First-principles data

| Formula | Space group | Method | Remark | Result |
|---|---|---|---|---|
| CuInTe2 | R3m | r2SCAN | - | cell volume V (hexagonal axes) 363.4 Å³; number of atoms in the cell 12 |
| AcNiIn | C2/m | r2SCAN | - | cell volume V 300.1 Å³; number of formula units Z 4 |
| SrLaCuSi3 | Fmmm | r2SCAN | - | cell volume V (48 atoms) 1051 Å³; volume per atom 21.89 Å³ |
| CsLiBe₂I₄Cl₂ | P1 | r2SCAN+rVV10 | - | cell volume V (10 atoms) 318.4 Å³ |
| ZrCo₄P₂ | P4₂/mnm | r2SCAN | doubtful | cell volume V 168.4 Å³; number of formula units Z 2 |
| Ag3NbSe3Te | R3m | r2SCAN | - | cell volume V (hexagonal axes) 732.2 Å³; number of atoms in the cell 24 |
| Sn7GeAs8Se8 | P2 | rVV10 | - | cell volume V (24 atoms) 714.6 Å³ |
| Ag₂CrF₇ | C2/c | r2SCAN+U | - | cell volume V (40 atoms) 494.0 Å³; volume per atom 12.35 Å³ |
| Cu₄C₄N₄SeS₃ | Cm | PBEsol | - | cell volume V 549.2 Å³; number of formula units Z 2; volume per atom 17.16 Å³ |
| Zn₃CdAl₂P₂N₈ | P1 | PET-MAD-S 1.6 (machine-learned potential) | - | cell volume V (16 atoms) 173.1 Å³ |
| WNbS4 | P-6m2 | LDA | - | cell volume V 106.4 Å³; number of formula units Z 1 |
| Cs₂PtBr₆ | P3̄m1 | r2SCAN+rVV10 | - | cell volume V 298.3 Å³; number of atoms in the cell 9; volume per atom 33.14 Å³ |
| MnRh3Al2 | P4/mmm | MACE-MPA-0 (machine-learned potential) | not the ground state | cell volume V 82.39 Å³; number of formula units Z 1 |
| MoPtNi2 | Pmm2 | r2SCAN | - | cell volume V (4 atoms) 51.48 Å³ |
| ZnAl₂O₄ spinel | Fd3̄m | rigid-ion Morse (force field) | - | cell volume V 522.1 Å³; number of formula units Z 8 |
| Hg₂As₃Br | C2/c | HSE06 | - | cell volume V 630.5 Å³; number of formula units Z 4 |